orthorhombic Al10Mn2U (Cmcm); r²SCAN; average atomic basin volume of uranium from Bader analysis 22.6 Å3; average atomic basin volume of manganese from Bader analysis 21.0 Å3; average atomic basin volume of aluminum from Bader analysis 14.4 Å3
triclinic C4H5Cl3O3 (P-1), at 6 GPa; HSE06+D3; computed band gap E_g 5.96 eV
trigonal Zn2K3F9 (P-3m1); r²SCAN; free-carrier plasma frequency 1.00 eV; rms band velocity at the Fermi level 1.21 ×10⁵ m/s; electrical resistivity times electron MFP 69.5 ×10⁻¹⁶ Ω m²; minimum plasma frequency 0.45 eV; ω_p,max 1.19 eV; electrical resistivity times electron mean free path (ρ·λ) for transport along the best axis 49.9 ×10⁻¹⁶ Ω m²
orthorhombic AgLaSrSi3 (Fmmm); r²SCAN; formation energy per atom -0.60 eV/atom
monoclinic MnO5Se (C2/c); r2SCAN+U shifted to the HSE06 gap; computed optical absorption onset relative to E_g 0.06 eV; direct optical absorption coefficient α at λ = 589 nm 7.5 per μm; ideal solar conversion efficiency of a 0.5 micron thick PV cell without phonon-assisted absorption 22.6 %
rhombohedral SrTeF6 (R-3); r²SCAN; ρ 4.98 g/cm3; energy relative to competing phases 129 meV per atom; cohesive energy (E_coh) 4.05 eV/atom
cubic NbN; r²SCAN; ρ 8.28 g/cm3; energy relative to competing phases 231 meV per atom; density of states at the Fermi energy 0.43 per eV per atom [lab value: density = 8.4 g/cm³ (NaCl type)]
glassy hafnium aluminum oxynitride (Hf0.54Al0.46O0.812N0.638); r2SCAN+rVV10 (remark: a learned potential made the glass; this method failed its lab check; its conductivities tend to be low); Allen–Feldman thermal conductivity κ_AF at T = 600 K 0.988 W/m·K
monoclinic Li6PS5I (Cc), V_I^0, I-rich; r²SCAN; formation enthalpy 2.70 eV
orthorhombic Ni5Co4FeMn2 (Pmm2); MEAM (force field); Hill shear modulus 77.68 GPa; VRH-averaged elastic modulus E 204.8 GPa; ν_VRH 0.319; isotropic aggregate V_P 5.844 km s⁻¹; polycrystalline shear wave velocity 3.016 km s⁻¹; θ_D from elastic constants 448.5 K
monoclinic CdCu2I3Br (Cm); HSE06; computed minimum direct energy gap 2.39 eV; computed electronic band gap E_g with SOC included 2.21 eV; computed minimum direct band gap with spin-orbit coupling 2.21 eV
Sr3Ni2Sn4 (C2/m); r²SCAN; average atomic basin volume of strontium from Bader analysis 20.5 Å3; average atomic basin volume of nickel from Bader analysis 19.6 Å3; average atomic basin volume of tin from Bader analysis 34.4 Å3
tetragonal HoPO4 (I4_1/amd), conduction electrons; HSE06; peak thermoelectric power factor per relaxation time at 300 K 23 ×10¹⁰ W/(m K² s); peak thermoelectric power factor per relaxation time at 600 K 53 ×10¹⁰ W/(m K² s); peak thermoelectric power factor per relaxation time at 900 K 74 ×10¹⁰ W/(m K² s)
monoclinic MoTaS2Se2 (P2/m), two-dimensional structure, 1 layer; rVV10; cleavage energy E_cl 0.47 J/m^2
tetragonal InRhAu2 (P4/mmm), (212) face; r²SCAN; work function Φ 4.61 eV
tetragonal RhRuLaP2 (I-4m2); HSE06; softest optical mode frequency at q = 0 (negative if unstable) 87.75 cm-1
monoclinic MoB2O6 (C2), (100) face; r²SCAN; specific surface energy 0.19 J/m^2
MgPd4GaAl2 (R-3m); r²SCAN; 11 component of the elastic stiffness tensor in Voigt notation 232 GPa; 12 component of the elastic stiffness tensor in Voigt notation 114 GPa; 13 component of the elastic stiffness tensor in Voigt notation 98.4 GPa; 33 component of the elastic stiffness tensor in Voigt notation 245 GPa; 44 component of the elastic stiffness tensor in Voigt notation 40.5 GPa; 14 component of the elastic stiffness tensor in Voigt notation -21.2 GPa
tetragonal Au2Ba5Sb (I4/mcm); HSE06; computed band gap E_g 0.00 eV
glassy silicon magnesium oxynitride (Si0.66Mg0.34O1.468N0.128); r²SCAN (remark: a learned potential made the glass); ΔE_form -2.741 eV/atom
ScNiSi on GaN(0001); r²SCAN; interfacial energy 0.90 J/m^2
rhombohedral AuCuPd2Mg4 (R-3m); r²SCAN; Pd 4d PDOS per atom integrated over occupied states 9.7; DOS-weighted average of E − E_F over occupied Pd 4d states -3.12 eV; Cu 3d PDOS per atom integrated over occupied states 9.9; DOS-weighted average of E − E_F over occupied Cu 3d states -3.01 eV; Au 5d PDOS per atom integrated over occupied states 9.8; DOS-weighted average of E − E_F over occupied Au 5d states -5.28 eV
hexagonal AlGaTa4B2 (P-6m2); r²SCAN; formation energy per atom -0.53 eV/atom
NbW (Fd-3m); r2SCAN+D3(BJ); volume per atom 16.5 Å³ per atom
cubic MnLa3Mg (Pm-3m); r²SCAN; volume per atom 30.0 Å³ per atom
Fe2Co4Zn2C (I4/mmm); r²SCAN; Fe 3d PDOS per atom integrated over occupied states 6.6; DOS-weighted average of E − E_F over occupied Fe 3d states -3.26 eV; Co 3d PDOS per atom integrated over occupied states 7.9; DOS-weighted average of E − E_F over occupied Co 3d states -2.23 eV; Zn 3d PDOS per atom integrated over occupied states 10; DOS-weighted average of E − E_F over occupied Zn 3d states -7.23 eV
rhombohedral Al2GaB2As5 (R3m); HSE06; computed smallest valence-to-conduction band gap at the same k-point 1.059 eV; hole conductivity effective mass (directional harmonic mean) 0.213 m0
rhombohedral Al2Ga2As3Sb (R3m); GGA-PBEsol; stiffness matrix element C44 31.99 GPa; ν_VRH 0.265; empirical Vickers hardness estimate 5.355 GPa; isotropic aggregate V_P 4.909 km s⁻¹; polycrystalline shear wave velocity 2.776 km s⁻¹; θ_D from elastic constants 317.1 K
orthorhombic CdMgS2 (Pna2_1); r²SCAN; principal component of the electric field gradient at the magnesium site -0.097 ×10²¹ V/m²; asymmetry parameter η of the Mg EFG tensor 0.92; Mg NQCC (absolute value) 0.466 MHz; highest ν_NQR(Mg) 0.125 MHz; principal component of the electric field gradient at the cadmium site 0.56 ×10²¹ V/m²; asymmetry parameter η of the Cd EFG tensor 0.91
hexagonal Rb2Se2 (P-62m), P_Se, site 2e at 0 0 0.3; DD-RSH-CAM; (+/0) charge transition level above the VBM 1.42 eV; (+/0) charge transition level below the CBM 1.80 eV; (0/−) charge transition level above the VBM 2.54 eV; (0/−) charge transition level below the CBM 0.69 eV
rhombohedral ZrGe3Si2N8 (R-3m); r²SCAN; softest optical mode frequency at q = 0 (negative if unstable) 84.90 cm-1; average lattice thermal conductivity at 300 K 8.676 W/m·K; lattice thermal conductivity κ_⊥ (normal to c) at 300 K 8.083 W/m·K; lattice thermal conductivity in the c direction at 300 K 9.861 W/m·K; κ_l,avg (300 K, no isotope scattering) 8.874 W/m·K
orthorhombic Co2Cr (Pnma); TM (remark: doubtful: it includes the strain energy of another functional's geometry); formation energy per atom 0.06 eV/atom